Simulation summary

compound; symmetry; functional; remark; result
ZrHfAlOxNy glass (Zr:Hf:Al = 40:39:21, O:N = 93:7); -; r2SCAN+rVV10; a learned potential made the glass; mass per unit volume 6.83 g/cc
In0.76Zn0.18Hf0.06O1.44 glass; -; r2SCAN+rVV10; a learned potential made the glass; mass per unit volume 6.94 g/cc
K3GdBr6; P21/c; r2SCAN; -; "theoretical density 3.44 g/cc; energy above the lowest-energy combination of other phases 6 meV/atom; energy of cohesion 3.53 eV atom⁻¹"
Ta0.68Al0.25Zr0.07O2.215 glass; -; r2SCAN+rVV10; a learned potential made the glass; "density (d) 6.612 g/cc; E-modulus 100.049 GPa; average cation coordination 5.440; average nearest-neighbor bond length 1.944 angstrom; formation energy E_f -3.097 eV atom⁻¹"
La3Lu5Pd4; Pmm2; r2SCAN; -; "theoretical density 8.92 g/cc; energy above the lowest-energy combination of other phases 52 meV/atom; energy of cohesion 4.74 eV atom⁻¹; Fermi-level density of states 0.78 per eV per atom"
InCrBr7; P-1; r2SCAN+U+rVV10; -; "theoretical density 4.53 g/cc; energy above the lowest-energy combination of other phases 11 meV/atom"
Cs3YBiSb; Pbcm; r2SCAN; -; "theoretical density 4.32 g/cc; energy above the lowest-energy combination of other phases 11 meV/atom; energy of cohesion 2.62 eV atom⁻¹"
Sn0.7Al0.16W0.14O2.06 glass; -; r2SCAN+rVV10; a learned potential made the glass; "density (d) 6.258 g/cc; E-modulus 122 GPa; average cation coordination 5.67; average nearest-neighbor bond length 2.011 angstrom; formation energy E_f -2.00 eV atom⁻¹"